First-principles data

According to DFT-r2SCAN, MgAgAl2 [Cmcm] has an elastic stiffness constant C11 of 135 GPa, an elastic stiffness constant C12 of 33.3 GPa, an elastic stiffness constant C13 of 68.5 GPa, an elastic stiffness constant C22 of 153 GPa, an elastic stiffness constant C23 of 58.8 GPa and an elastic stiffness constant C33 of 111 GPa.
At the r2SCAN+rVV10 level, C20H20Cl2CoN4O10 [P-1] shows an elastic stiffness constant C24 of -3.0 GPa, an elastic stiffness constant C25 of 5.0 GPa, an elastic stiffness constant C26 of 3.5 GPa, an elastic stiffness constant C34 of 9.7 GPa, an elastic stiffness constant C35 of 18.9 GPa and an elastic stiffness constant C36 of 8.9 GPa.
According to r2SCAN+rVV10, Bi₅Se₅S₂ [C2/m] has an elastic stiffness constant C11 of 58.5 GPa, an elastic stiffness constant C12 of 43.3 GPa, an elastic stiffness constant C13 of 23.8 GPa, an elastic stiffness constant C22 of 71.0 GPa, an elastic stiffness constant C23 of 23.2 GPa and an elastic stiffness constant C33 of 59.0 GPa.
According to DFT-r2SCAN, TiPd2 [Immm] has an elastic stiffness constant C11 of 213 GPa, an elastic stiffness constant C12 of 180 GPa, an elastic stiffness constant C13 of 127 GPa, an elastic stiffness constant C22 of 229 GPa, an elastic stiffness constant C23 of 159 GPa and an elastic stiffness constant C33 of 247 GPa.